Calculated properties

the orthorhombic BaLaCuTe3 (101) surface in Pnma was studied in r2SCAN meta-GGA, where its E_vac − E_VBM equals 4.84 eV. triclinic Bi2AuF12 in P-1 was studied in r²SCAN+rVV10 and HSE06, where its ωLO,max equals 610 cm⁻¹. tetragonal Sc5Ni2Si in I4/mcm was studied in r2SCAN meta-GGA, where its average partial charge on scandium by Bader partitioning equals 1.34 e, its average partial charge on nickel by Bader partitioning equals -2.01 e and its average partial charge on silicon by Bader partitioning equals -2.51 e. Within r²SCAN shifted to the HSE06 gap, Nb2Ru3Ge2 in R3m is found to have a computed absorption onset energy minus bandgap of 0.74 eV, a direct optical absorption onset E_onset at 10 μm⁻¹ of 1.89 eV, an α_dir(589 nm) of 34 per μm and a theoretical maximum power conversion efficiency of a 0.5 μm thick solar cell from direct absorption of 11.7 %. Within r2SCAN meta-GGA, Pd4AgZn5 in P4/mmm is found to have a bulk modulus of 143 GPa. Within r2SCAN meta-GGA, Ni2Pd2Zn3 in R-3m is found to have an abs(CQ) for Pd of 32.8 MHz and a highest NQR transition frequency for Pd of 9.84 MHz. Y3Co2Zn in P4/mmm was studied in WC, where its density of states N(E) averaged over approximately EF ± 0.2 eV equals 0.633 states/eV per atom, its spin polarisation in the vicinity of the Fermi level equals 0.86 % and its largest atomic spin magnetic moment equals 0.529 μ_B. SnO in Pca21 was studied in r²SCAN and r²SCAN+rVV10, where its electronic contribution to the dielectric constant equals 6.18, its vibrational part of the static dielectric constant equals 5.41, its real part of the refractive index equals 2.49, its birefringence Δn equals 0.038, its reflectance in the transparent region below the gap equals 0.182 and its electronic polarizability equals 5.75 Å³ per formula unit. Experimentally, SnO (P4/nmm) has a refractive index of 2.78 (at 589 nm).